Computed values

Calculations on ZnTe [F-43m] with DFT-PBE yield a unit cell volume (8 atoms) of 236.0 Å³.

Calculations on monoclinic KTcO5As [C2/c] with DFT-r2SCAN yield a unit cell volume of 425.0 Å³ and a number of atoms in the cell of 32.

With DFT-PBEsol, we obtain for Ta2Ti3Ir [R-3m] a unit cell volume (hexagonal axes, Z = 3) of 292.3 Å³.

Calculations on orthorhombic CoLaH5 [Immm] with r²SCAN+rVV10 yield a unit cell volume (Z = 2) of 123.8 Å³ and a volume per atom of 8.840 Å³.

Calculations on orthorhombic NaSbSe2 [Pmmn] with DFT-r2SCAN yield a unit cell volume (Z = 2) of 204.7 Å³.

Calculations on Sr2NiWO6 [P4/mbm] with DFT-PBEsol yield a unit cell volume of 239.9 Å³, a number of atoms in the cell of 20 and a volume per atom of 12.00 Å³.

Calculations on Li2HfTeO6 [R3] with DFT-HSE06 yield a unit cell volume (hexagonal axes) of 317.4 Å³, a number of formula units Z of 3 and a volume per atom of 10.58 Å³.

Calculations on Cd3HgTe4 [R3m] with DFT (LDA) yield a unit cell volume (hexagonal axes) of 798.0 Å³ and a number of formula units Z of 3.

Calculations on MgGeP2O8 [C2/m] with r²SCAN-L yield a unit cell volume of 250.4 Å³ and a number of formula units Z of 2.

With PET-OMat-S (machine-learned potential), we obtain for rhombohedral InCsC2S6 [R-3] a unit cell volume (hexagonal axes) of 824.6 Å³, a number of atoms in the cell of 30 and a volume per atom of 27.49 Å³.

Calculations on monoclinic AuRbCl4 [C2/c] with BEEF-vdW yield a unit cell volume of 790.1 Å³ and a number of atoms in the cell of 24.

With DFT-r2SCAN, we obtain for Ta2N3F [P21] a unit cell volume (Z = 2) of 132.8 Å³.

Calculations on tetragonal AuKSe2 [P4/mbm] with optB88-vdW yield a unit cell volume (8 atoms) of 220.3 Å³ and a volume per atom of 27.54 Å³.

With AM05, we obtain for K2CaSnGeS4 [Cm] a unit cell volume (18 atoms) of 471.5 Å³.

With DFT-PBEsol, we obtain for PbCrF4 [C2/m] a unit cell volume (12 atoms) of 186.1 Å³.

With r²SCAN+U, we obtain for ZnVP2O7 [P21/c] a unit cell volume of 494.1 Å³ and a number of atoms in the cell of 44.

With DFT-r2SCAN, we obtain for triclinic InHg4Br [P-1] a unit cell volume (Z = 1) of 178.7 Å³.

With OFR2, we obtain for cotunnite-type CaH2 [Pnma] a unit cell volume of 138.0 Å³ and a number of atoms in the cell of 12.

With rev-vdW-DF2, we obtain for IrSb3Se3S5 [Cm] a unit cell volume (Z = 2) of 561.5 Å³.

Calculations on trigonal IrPbKH6 [P3m1] with DFT-r2SCAN yield a unit cell volume (9 atoms) of 119.0 Å³.

With MACE-MPA-0 (machine-learned potential), we obtain for tetragonal Cd4Sc [I4/m] a unit cell volume of 220.0 Å³, a number of formula units Z of 2 and a volume per atom of 22.00 Å³.

Calculations on BaWP2O8 [C2/m] with DFT-PBEsol yield a unit cell volume (Z = 2) of 343.6 Å³.

With DFT-r2SCAN, we obtain for tetragonal V3Zr [P4/nmm] a unit cell volume of 127.3 Å³ and a number of formula units Z of 2.

Calculations on C14H8Cl2FeN5S2 [P-1] with r²SCAN+rVV10 yield a unit cell volume of 817.3 Å³, a number of atoms in the cell of 64 and a volume per atom of 12.77 Å³.